Compound  Space group  Method  Remark  Result
AgIn(SeO3)2  Pnma  r²SCAN  -  electron effective mass 0.85 m_e
Rh4PdPt4  I4/mmm  r²SCAN  metallic, and in good metals electrons carry most of the heat  bulk over shear modulus 2.30; longitudinal sound speed 4.74 km/s; transverse sound speed 2.49 km/s; mean sound speed 2.78 km/s; Debye temperature 338 K; minimum lattice thermal conductivity 0.90 W/(m K)
Y4SbAs2Se  P2/m  r2SCAN+rVV10  -  bulk modulus 79 GPa
ScNb3O6  R-3  r²SCAN  -  density 5.10 g/cm³; energy above competing phases 72 meV/atom; cohesive energy 6.91 eV/atom